DFT results

r2SCAN gives a random solid solution of Ni₀.₇₃₃Rh₀.₂₆₇Al in Pm-3m a mean nearest neighbour distances (Ni–Al) of 2.50 Å and a mean nearest neighbour distances (Rh–Al) of 2.54 Å.

r2SCAN+rVV10 predicts that a random solid solution of CdSn₀.₅Ge₀.₅As₂ in I-42d has a mean nearest neighbour distances (Sn–As) of 2.60 Å and a mean nearest neighbour distances (Ge–As) of 2.45 Å.

r2SCAN predicts that a random alloy of B0.969Fe0.031As in F-43m has a mean nearest neighbour distances (B–As) of 2.08 Å and a mean nearest neighbour distances (Fe–As) of 2.22 Å.

r2SCAN gives a random alloy of YSi0.25Co0.75 in Cmcm a mean nearest neighbour distances (Si–Si) of 2.40 Å, a mean nearest neighbour distances (Si–Co) of 2.38 Å and a mean nearest neighbour distances (Co–Co) of 2.24 Å.

r2SCAN gives a random solid solution of Nb₀.₂₅Al₀.₇₅B₂ in P6/mmm a mean nearest neighbour distances (Nb–B) of 2.44 Å and a mean nearest neighbour distances (Al–B) of 2.40 Å.

r2SCAN+rVV10 predicts that a random alloy of ZnIn2SeTe3 in I-4 has a mean nearest neighbour distances (Zn–Se) of 2.48 Å, a mean nearest neighbour distances (Zn–Te) of 2.65 Å, a mean nearest neighbour distances (In–Se) of 2.63 Å and a mean nearest neighbour distances (In–Te) of 2.80 Å.

r2SCAN+rVV10 gives a random solid solution of ZnTe₀.₇₅₆Se₀.₂₄₄ in F-43m a mean nearest neighbour distances (Zn–Te) of 2.62 Å and a mean nearest neighbour distances (Zn–Se) of 2.48 Å.

r2SCAN+rVV10 gives a random solid solution of As₁.₄₆₇Sb₀.₅₃₃Te₃ in R-3m a mean nearest neighbour distances (As–Te) of 2.94 Å and a mean nearest neighbour distances (Sb–Te) of 3.07 Å.

r2SCAN+rVV10 gives a random solid solution of BaAgP₀.₅Sb₀.₅ in P6₃/mmc a mean nearest neighbour distances (Ag–P) of 2.61 Å and a mean nearest neighbour distances (Ag–Sb) of 2.78 Å.

r2SCAN predicts that a random solid solution of Co₂MnGe₀.₇₅Sn₀.₂₅ in Fm-3m has a mean nearest neighbour distances (Co–Ge) of 2.47 Å and a mean nearest neighbour distances (Co–Sn) of 2.55 Å.

r2SCAN+rVV10 gives a random solid solution of Pb₀.₈₆₇Ag₀.₁₃₃Se in Fm-3m a mean nearest neighbour distances (Pb–Se) of 3.04 Å and a mean nearest neighbour distances (Ag–Se) of 2.93 Å.

r2SCAN gives a random solid solution of MgSiP₁.₂₆₇As₀.₇₃₃ in I-42d a mean nearest neighbour distances (Mg–P) of 2.55 Å, a mean nearest neighbour distances (Mg–As) of 2.60 Å, a mean nearest neighbour distances (Si–P) of 2.26 Å and a mean nearest neighbour distances (Si–As) of 2.35 Å.

r2SCAN predicts that a random alloy of Nb0.75Ta0.25Al3 in I4/mmm has a mean nearest neighbour distances (Nb–Al) of 2.82 Å and a mean nearest neighbour distances (Ta–Al) of 2.82 Å.

r2SCAN+rVV10 gives a random solid solution of Hg₀.₈₆₇V₀.₁₃₃Se in F-43m a mean nearest neighbour distances (Hg–Se) of 2.67 Å and a mean nearest neighbour distances (V–Se) of 2.48 Å.